formula & symmetry & case & measured & method & remark & electron band mass [m_e] \\
\hline
H2InCl5 & P1 & - & - & GAM & - & 0.78 \\
CsKHgCl4 & P2_1/m & - & - & r²SCAN+rVV10 & - & 0.73 \\
RbKZrCl6 & I-4 & - & - & WC & doubtful & 2.29 \\
Rb3NaBr4 & Cmmm & - & - & r²SCAN+rVV10 & - & 0.38 \\
Al6Se5S & P3m1 & -3% biaxial strain in the (0001) plane & - & rev-vdW-DF2 & - & 0.48 \\
moganite (SiO2) & C2/c & +1.6% biaxial strain in the (010) plane & SiO2 (amorphous): electron mass 0.5 m_e (film, tunnelling effective mass, thermally grown thin oxide, Fowler-Nordheim tunnelling) & DFT (PBEsol) & - & 0.51 \\
Rb3PuSb2Te6 & C2/m & - & - & r²SCAN+rVV10 & - & 18.00 \\
CaPdO3 & P6_3mc & - & - & MS1 & doubtful & 2.96 \\
Tl2Ag2PdO6 & C2/m & - & - & r2SCAN meta-GGA & - & 0.51 \\
BaGa2I8 & C2/m & - & - & r²SCAN+rVV10 & - & 0.44 \\
LaAlO3 & Cmcm & - & - & r2SCAN meta-GGA & - & 0.53 \\
RaB2H6 & R3m & - & - & r²SCAN+SOC & - & 0.93 \\
Sb2O5 & Pbam & - & - & r2SCAN meta-GGA & - & 0.17 \\
RbInS2 & I-4m2 & - & - & LMBJ & - & 0.37 \\
MgFe2SnO6 & R3 & - & - & r²SCAN+U & - & 6.50 \\
CuTaF6 & I4/m & - & - & r2SCAN meta-GGA & - & 20.00 \\
In2Sn3F8 & C2/c & - & - & r²SCAN+rVV10 & - & 0.81 \\
K2PbSeS & P21/m & - & - & r²SCAN+rVV10 & - & 0.51 \\
CsRbCa2As2 & P4mm & - & - & DFT (PBEsol) & - & 0.22 \\
Sr3Mn2ZrO9 & P-3m1 & - & - & r²SCAN+U & - & 0.69 \\
MgTl2ZnF6 & Fm-3m & - & - & HSE06 hybrid DFT & - & 0.46 \\
In2GaAlO6 & P-6m2 & - & - & mTASK & - & 0.29 \\
RbTlZnBr4 & P2_1/m & - & - & r²SCAN+rVV10 & - & 0.73 \\
AlGa4N3As2 & P1 & - & - & DFT-LDA & - & 0.09 \\